Compound  Space group  Theory  Result
La3CoAl  C2/m  r2SCAN  La-5d N(EF) per eV per La atom 0.70; La-4f N(EF) per eV per La atom 0.083; Co-3d N(EF) per eV per Co atom 0.40; Al-3p N(EF) per eV per Al atom 0.42
Ti5Nb2Mo2  C2/m  r2SCAN  Ti-3d N(EF) per eV per Ti atom 1.34; Nb-4d N(EF) per eV per Nb atom 0.89; Mo-4d N(EF) per eV per Mo atom 0.63
Ca2NiZn2P3  P6_3/mmc  r2SCAN  Ca-3d N(EF) per eV per Ca atom 0.10; Ni-3d N(EF) per eV per Ni atom 1.11; Zn-3d N(EF) per eV per Zn atom 0.001; P-3p N(EF) per eV per P atom 0.19
BaGa2Sn2  I4/mmm  r2SCAN  Ba-5d N(EF) per eV per Ba atom 0.24; Ga-4s N(EF) per eV per Ga atom 0.052; Ga-4p N(EF) per eV per Ga atom 0.19; Sn-5s N(EF) per eV per Sn atom 0.064; Sn-5p N(EF) per eV per Sn atom 0.34
Ti6Pb2O  P-3m1  r2SCAN  Ti-3d N(EF) per eV per Ti atom 1.03; Pb-6s N(EF) per eV per Pb atom 0.010; Pb-6p N(EF) per eV per Pb atom 0.13; O-2p N(EF) per eV per O atom 0.052
SrPt3Au9  C2/m  r2SCAN  Sr-4d N(EF) per eV per Sr atom 0.14; Pt-5d N(EF) per eV per Pt atom 0.42; Au-5d N(EF) per eV per Au atom 0.10
Zr2Cu4Zn5  Fmmm  r2SCAN  Zr-4d N(EF) per eV per Zr atom 0.72; Cu-3d N(EF) per eV per Cu atom 0.062; Zn-3d N(EF) per eV per Zn atom 0.008
Ca2Rh2Ga3  C2/m  r2SCAN  Ca-3d N(EF) per eV per Ca atom 0.21; Rh-4d N(EF) per eV per Rh atom 0.32; Ga-4s N(EF) per eV per Ga atom 0.042; Ga-4p N(EF) per eV per Ga atom 0.35
Sc4Mg5Zr  P4/mmm  r2SCAN  Sc-3d N(EF) per eV per Sc atom 1.46; Zr-4d N(EF) per eV per Zr atom 1.39
Y3Rh2Ir7  R-3m  r2SCAN  Y-4d N(EF) per eV per Y atom 0.32; Rh-4d N(EF) per eV per Rh atom 0.96; Ir-5d N(EF) per eV per Ir atom 0.99
CaIn2Bi  I-4m2  r2SCAN+rVV10  Ca-3d N(EF) per eV per Ca atom 0.34; In-5s N(EF) per eV per In atom 0.098; In-5p N(EF) per eV per In atom 0.22; Bi-6s N(EF) per eV per Bi atom 0.019; Bi-6p N(EF) per eV per Bi atom 0.47
Ba2Au4Ge3Bi  P-4m2  r2SCAN  Ba-5d N(EF) per eV per Ba atom 0.42; Au-5d N(EF) per eV per Au atom 0.14; Ge-4s N(EF) per eV per Ge atom 0.061; Ge-4p N(EF) per eV per Ge atom 0.64; Bi-6s N(EF) per eV per Bi atom 0.055; Bi-6p N(EF) per eV per Bi atom 0.48
CuHgCr4S8  F-43m  r2SCAN  Cu-3d N(EF) per eV per Cu atom 0.75; Hg-5d N(EF) per eV per Hg atom 0.058; Cr-3d N(EF) per eV per Cr atom 0.32; S-3p N(EF) per eV per S atom 0.39
Mg8Pd2Si  C2/m  r2SCAN  Pd-4d N(EF) per eV per Pd atom 0.090; Si-3p N(EF) per eV per Si atom 0.36
Ba3Mg3Ag8  Immm  r2SCAN  Ba-5d N(EF) per eV per Ba atom 0.80; Ag-4d N(EF) per eV per Ag atom 0.030
SrIr2As2  I4/mmm  r2SCAN  Sr-4d N(EF) per eV per Sr atom 0.44; Ir-5d N(EF) per eV per Ir atom 0.35; As-4s N(EF) per eV per As atom 0.039; As-4p N(EF) per eV per As atom 0.27